| compound | symmetry | system | measured | theory | remark | result |
|---|---|---|---|---|---|---|
| ScNi4Ir | F-43m | - | - | r2SCAN meta-GGA | - | formation energy per atom -0.31 eV/atom |
| CoPt₉Ga₂ | P4/mmm, no. 123 | - | - | r2SCAN meta-GGA | - | shortest Co–Pt bond length 2.73 Å; Pt–Pt nearest-neighbor distance 2.73 Å; shortest Pt–Ga bond length 2.75 Å |
| La₄RhPtAu₂ | P2/m, no. 10 | - | - | r2SCAN meta-GGA | - | elastic constant C44 32.1 GPa; elastic constant C55 31.8 GPa; elastic constant C66 25.3 GPa; elastic constant C15 -10.6 GPa; elastic constant C25 11.1 GPa; elastic constant C35 -0.1 GPa |
| Ca₃B₂N₄ | Cmce, no. 64 | - | Ca3B2N4 (β, cubic, Im-3m): density 2.511 g/cm³ (calculated from X-ray cell) | r2SCAN meta-GGA | - | energy above the convex hull 0.0 meV/atom; cohesion energy 5.56 eV/atom; crystal density 2.53 g cm⁻³ |
| SnGe2 | I41/amd | (001) surface, 13.5 Å film, hydrogen-capped | - | HISS | doubtful: this k-mesh is coarse for a metal | surface ionization potential (IP) 4.94 eV |
| 6H-SiC | P63mc | Ti on Si's site, site 2b at 1/3 2/3 0.83, in the growth that favours it most | - | r²SCAN with HSE06 band edges | - | E_form (EF at midgap) 2.26 eV |
| C₁₆H₂₄Cl₆N₂Pt | P1̄, no. 2 | - | - | r²SCAN+rVV10 | - | number of 2p electrons per carbon atom in filled states 2.8; band center ε_2p − E_VBM of occupied C states -4.43 eV; number of 3p electrons per chlorine atom in filled states 5.4; band center ε_3p − E_VBM of occupied Cl states -1.49 eV |
| Sc₈CuSe₃ | Pm, no. 6 | - | - | r2SCAN meta-GGA | - | magnetization 0.024 T; spin polarization ratio at the Fermi level -3 % |
| CaCdZn₂S₄ | Amm2, no. 38 | +0.75% [100] uniaxial strain | - | r2SCAN meta-GGA | without LO-TO splitting | ω_max(Γ) 320 cm^-1 |
| CaSmCuO₃Cl | P4/nmm, no. 129 | absolute temperature 300 K | - | r2SCAN meta-GGA | - | a-axis lattice thermal conductivity of a single 100 nm grain 3.8 W/m-K; b-axis κph within one 100 nm crystallite 3.8 W/m-K; lattice thermal conductivity κL of an individual 100 nm crystallite along the c axis 0.72 W/m-K |
| (001) Hf₂TiSi₂ surface | P4/mbm, no. 127 | - | - | r2SCAN meta-GGA | on the Hf side of (001), with the saddle 0.91 eV below the gas | r2SCAN activation energy for H₂O dissociation from the gas phase 0.00 eV |
| BiTeBr/phosphorene bilayer | - | - | - | HSE06 with r²SCAN's spin-orbit shift | unreliable, as it has next to no gap | calculated band gap Eg of phosphorene 1.55 eV |
| Nb4Sn2C | Pbam | - | - | r2SCAN meta-GGA | - | worst-axis resistivity scaling figure of merit ρ0 × λ 30.2 ×10⁻¹⁶ Ω m² |
| LuVO₃ | Pnma, no. 62 | - | - | r2SCAN meta-GGA | - | maximum distance from Lu to its first-shell neighbors 2.650 Å |
| CuInZrSe₃ | Cmcm, no. 63 | copper-on-indium antisite defect, Δμ at the growth limit of lowest defect ΔHf | - | r²SCAN with HSE06 band edges | - | E_form (EF at midgap) 0.26 eV |
| Ba₂MgBi₂ | Cmc2₁, no. 36 | - | - | HSE06 hybrid DFT | - | calculated lowest direct bandgap 0.913 eV |